Formula & Symmetry & Theory & Result \\
\hline
orthorhombic In$_3$Cu$_2$NiZr$_2$Sc & Amm2 & r²SCAN & number of electrons in occupied 3d states per Sc atom 1.9; scandium 3d band centre (filled states only, Fermi level at zero) -1.83 eV; number of electrons in occupied 4d states per Zr atom 3.1; zirconium 4d band centre (filled states only, Fermi level at zero) -1.94 eV; number of electrons in occupied 3d states per Ni atom 8.9; nickel 3d band centre (filled states only, Fermi level at zero) -1.94 eV \\
hexagonal BiHf$_2$As & P6$_3$/mmc & r²SCAN & number of electrons in occupied 5d states per Hf atom 3.2; hafnium 5d band centre (filled states only, Fermi level at zero) -2.88 eV; number of electrons in occupied 6s states per Bi atom 1.6; bismuth 6s band centre (filled states only, Fermi level at zero) -11.48 eV; number of electrons in occupied 6p states per Bi atom 3.6; bismuth 6p band centre (filled states only, Fermi level at zero) -3.09 eV \\
orthorhombic ZnFeZr$_3$ & Fmmm & r²SCAN & number of electrons in occupied 4d states per Zr atom 3.2; zirconium 4d band centre (filled states only, Fermi level at zero) -1.75 eV; number of electrons in occupied 3d states per Fe atom 6.8; iron 3d band centre (filled states only, Fermi level at zero) -2.23 eV; number of electrons in occupied 3d states per Zn atom 9.9; zinc 3d band centre (filled states only, Fermi level at zero) -7.29 eV \\
tetragonal AgPdBaSb$_2$ & P4/nmm & r2SCAN+rVV10 & number of electrons in occupied 5p states per Ba atom 6.0; barium 5p band centre (filled states only, Fermi level at zero) -13.67 eV; number of electrons in occupied 4d states per Pd atom 9.4; palladium 4d band centre (filled states only, Fermi level at zero) -3.04 eV; number of electrons in occupied 4d states per Ag atom 9.8; silver 4d band centre (filled states only, Fermi level at zero) -5.32 eV \\
orthorhombic Zn$_8$Ru$_3$La$_3$ & Immm & r²SCAN & number of electrons in occupied 3d states per Zn atom 10; zinc 3d band centre (filled states only, Fermi level at zero) -7.30 eV \\
triclinic RhGa$_2$C$_4$O$_4$Cl$_7$ & P$\bar{1}$ & r2SCAN+rVV10 & number of electrons in occupied 2p states per C atom 2.0; centre of gravity of the occupied C 2p states with respect to the top of the valence band -6.35 eV; number of electrons in occupied 2p states per O atom 4.3; centre of gravity of the occupied O 2p states with respect to the top of the valence band -6.68 eV; number of electrons in occupied 3p states per Cl atom 5.4; centre of gravity of the occupied Cl 3p states with respect to the top of the valence band -2.06 eV \\
monoclinic PaBa$_2$K$_3$O$_6$ & C2/m & r²SCAN & number of electrons in occupied 5f states per Pa atom 1.5; centre of gravity of the occupied Pa 5f states with respect to the top of the valence band -0.95 eV; number of electrons in occupied 2p states per O atom 5.1; centre of gravity of the occupied O 2p states with respect to the top of the valence band -1.11 eV \\
NASICON-type PbZr$_4$P$_6$O$_{24}$ & - & r²SCAN & number of electrons in occupied 3p states per P atom 1.0; centre of gravity of the occupied P 3p states with respect to the top of the valence band -4.89 eV; number of electrons in occupied 2p states per O atom 5.0; centre of gravity of the occupied O 2p states with respect to the top of the valence band -2.56 eV \\
Rb5KTe3 & C2/c & r2SCAN+rVV10 & number of electrons in occupied 5p states per Te atom 5.4; centre of gravity of the occupied Te 5p states with respect to the top of the valence band -0.26 eV \\
monoclinic AcCe$_2$K$_3$S$_6$ & C2/m & r2SCAN+rVV10 & number of electrons in occupied 3p states per K atom 6.0; centre of gravity of the occupied K 3p states with respect to the top of the valence band -14.38 eV; number of electrons in occupied 5d states per Ce atom 1.7; number of electrons in occupied 4f states per Ce atom 1.2; centre of gravity of the occupied Ce 4f states with respect to the top of the valence band -0.25 eV; number of electrons in occupied 6d states per Ac atom 1.8 \\
cubic PdFe$_4$Zr & F$\bar{4}$3m & r²SCAN & number of electrons in occupied 4d states per Zr atom 3.2; zirconium 4d band centre (filled states only, Fermi level at zero) -2.40 eV; number of electrons in occupied 3d states per Fe atom 6.7; iron 3d band centre (filled states only, Fermi level at zero) -2.49 eV; number of electrons in occupied 4d states per Pd atom 9.2; palladium 4d band centre (filled states only, Fermi level at zero) -3.31 eV \\
SrSbAs & Cmm2 & r2SCAN+rVV10 & number of electrons in occupied 5s states per Sb atom 1.8; antimony 5s band centre (filled states only, Fermi level at zero) -8.92 eV; number of electrons in occupied 5p states per Sb atom 3.7; antimony 5p band centre (filled states only, Fermi level at zero) -2.34 eV; number of electrons in occupied 4s states per As atom 1.8; arsenic 4s band centre (filled states only, Fermi level at zero) -10.77 eV \\